Calculated properties

Calculations on CaAu3Zn2 [Cmcm] with r²SCAN yield a bare Drude plasma energy of 4.71 eV, a minimum Drude plasma frequency over polarization directions of 3.79 eV, a lowest plasmon excitation energy of 8.01 eV, a quasi-static Q$_{LSPR}$ (−ε$_{1}$/ε$_{2}$) at 633 nm of 0.79, a solar absorptance of an opaque sample of 31 % and a daylight transmittance of a 10 nm film of 27 %.

With r²SCAN, we obtain for LaRuIrP2 [P4/nmm] a density of states at the Fermi level of 0.29 per eV per atom.

With r²SCAN, we obtain for Au$_{6}$GaSn$_{2}$ [C2/m, no. 12] a formation energy from the elements of -0.08 eV per atom.

Calculations on Cu$_{4}$Te$_{2}$SeS [I$\bar{4}$2m, no. 121] with r²SCAN yield an ε$_{2}$^inter(0.5 eV) of 49, an ε$_{2}$^inter(0.75 eV) of 52, an ε$_{2}$^inter(1 eV) of 16, an ε$_{2}$^inter(1.25 eV) of 6.6, an ε$_{2}$^inter(1.5 eV) of 3.6 and an ε$_{2}$^inter(2 eV) of 1.3.